formula & symmetry & method & result \\
\hline
trigonal Cd3HgBi4As4 & #156 & MACE-MPA-0 (machine-learned potential) & volume of the unit cell 342.5 Å³; number of formula units Z 1; volume per atom 28.54 Å³ \\
tetragonal Mn3PtAs & #115 & DFT (r2SCAN) & volume of the conventional unit cell 98.46 Å³; number of formula units Z 1 \\
tetragonal TaRhCo2 & #123 & r2SCAN+rVV10 & unit cell volume 50.17 Å³; number of atoms in the cell 4 \\
tetragonal CaAg2SnTe4 & #121 & PET-OMAD-S (machine-learned potential) & unit cell volume 555.4 Å³; number of formula units Z 2 \\
orthorhombic AgAl5 & #47 & hybrid DFT (HSE06) & cell volume V (6 atoms) 99.56 Å³ \\
tetragonal YCo2As2 & #139 & hybrid DFT (HSE06) & conventional cell volume (Z = 2) 155.9 Å³; volume per atom 15.59 Å³ \\
In2Al3P5 & R3m & GFN1-xTB (tight binding) & cell volume V (hexagonal axes) 702.8 Å³; number of formula units Z 3 \\
orthorhombic ZrRuSi & #46 & DFT (r2SCAN) & unit cell volume 570.2 Å³; number of formula units Z 12 \\
monoclinic C7H4Cl2Se & #11 & r2SCAN+D3(BJ)-ATM & unit cell volume 380.7 Å³; number of atoms in the cell 28; volume per atom 13.60 Å³ \\
monoclinic C9H13NO2S & #4 & r2SCAN+rVV10 & unit cell volume 460.7 Å³; number of formula units Z 2 \\
trigonal AlNH2 & #156 & DFT (LDA) & unit cell volume 37.00 Å³; number of atoms in the cell 4; volume per atom 9.251 Å³ \\
monoclinic Sb2SSe2 & #8 & DFT (LDA) & unit-cell volume (Z = 2) 245.9 Å³ \\